Calculated properties

1. MnNbTi<sub>2</sub> (P4/mmm, no. 123): DFT (r2SCAN) mean Bader atomic volume of titanium 11.0 Å3, mean Bader atomic volume of niobium 22.0 Å3, mean Bader atomic volume of manganese 17.4 Å3
2. TlTaS3 (Pnma): r2SCAN+D4 ΔH<sub>f</sub> -0.97 eV atom⁻¹
3. F<sub>2</sub>MgSSr (P4mm, no. 99): DFT (r2SCAN) S 3p orbital occupancy per atom 5.5, band center ε_3p − E<sub>VBM</sub> of occupied S states -1.08 eV, F 2p orbital occupancy per atom 5.8, band center ε_2p − E<sub>VBM</sub> of occupied F states -5.28 eV
4. AlCrMoO6 (P42nm): hybrid DFT (HSE06) calculated min. direct gap 2.32 eV
5. Br<sub>6</sub>CdTi (R-3, no. 148): optB88-vdW V/N 27.9 Å^3/atom
6. Ag2SnTeS2 (Imm2): r2SCAN + SOC (remark: The undoped crystal's own electrons and holes change the coefficient by 10 μV/K or more up to 10¹⁹ per cm³ at 600 K and up to 10¹⁹ at 900 K, and the second set's often at heavier doping and lower temperature too. Those values, of which some even have their sign reversed, hang on the gap, and on giving electrons and holes the same relaxation time. r2SCAN usually makes a gap too narrow. HSE06 gives these bands a gap of 0.94 eV) Seebeck coefficient S<sub>a</sub> of the undoped material at 300 K -166 μV K⁻¹, Seebeck coefficient S<sub>a</sub> of the undoped material at 600 K -101 μV K⁻¹, Seebeck coefficient S<sub>a</sub> of the undoped material at 900 K -93 μV K⁻¹, intrinsic Seebeck coefficient along the b axis at 300 K -667 μV K⁻¹, intrinsic Seebeck coefficient along the b axis at 600 K -360 μV K⁻¹, intrinsic Seebeck coefficient along the b axis at 900 K -259 μV K⁻¹
7. GeO<sub>8</sub>Sn<sub>3</sub> (Cmmm, no. 65), temperature: 300: DFT (r2SCAN) largest principal value of the r2SCAN BTE lattice thermal conductivity tensor at 300 K 36.33 W m-1 K-1, direction-averaged phonon thermal conductivity of the isotopically pure crystal at 300 K from the Boltzmann transport equation with r2SCAN 31.27 W m-1 K-1, fractional four-phonon contribution to the inverse lifetime of heat-carrying phonons at 300 K from Boltzmann transport theory at the r2SCAN level 3.7 %, Λ<sub>50</sub> at 300 K (phonon BTE, r2SCAN) 71.3 nm, lattice thermal conductivity κ<sub>a</sub> at 300 K from r2SCAN BTE calculations 28.85 W m-1 K-1, κ<sub>L</sub> along b at 300 K (r2SCAN, phonon BTE) 24.77 W m-1 K-1
8. Bi<sub>4</sub>GeS<sub>4</sub> (P-3m1, no. 164): r2SCAN+D4 (remark: only rough, in a semimetal) principal plasma energy ratio ħω_p,mid/ħω_p,max 1
9. Rb3PaPo4 (Cmmm): r2SCAN+rVV10 Po 6p orbital occupancy per atom 4.6, band center ε_6p − E<sub>VBM</sub> of occupied Po states -1.44 eV
10. C<sub>9</sub>Li<sub>5</sub>O<sub>10</sub>P (Cm, no. 8), middle dopant pair: hybrid DFT (HSE06) unit-cell parameter a 13.19 Å, lattice parameter b 9.519 Å, cell length c 9.639 Å, minimum distance between the two phosphorus atoms 2.681 Å
11. GeSi4C5 (R3m), on the lattice of SnSi4C5: DFT (r2SCAN) mean nearest-neighbor separation 1.937 Å, average Ge-site bond length (4 nearest neighbors) 1.991 Å
12. P-3m1 PtSe2(0001) on P63/mmc C(0001): r2SCAN+rVV10 interface separation energy 0.339 J/m^2, minimum distance across the interface d<sub>min</sub> 3.46 Å, contact potential across the interface 0.660 eV
13. BaCuS<sub>3</sub>V (Cmcm, no. 63): DFT (r2SCAN) density 4.77 g/cm³
14. InNbTa<sub>2</sub> (P4/mmm, no. 123): HSE12 (remark: doubtful) average band velocity magnitude at E<sub>F</sub> 4.586 10⁵ m/s
15. AuFePd<sub>6</sub>(1 1 2) surface (P4/mmm, no. 123): DFT (r2SCAN) surface energy per unit area 1.48 J/m^2
16. Pb3MgHg2Te6 (Cmmm): DFT-LDA calculated bandgap 0.00 eV